HSE gives Hg4SSe2Te (Cmmm) a heat of formation of 0.0 eV per atom.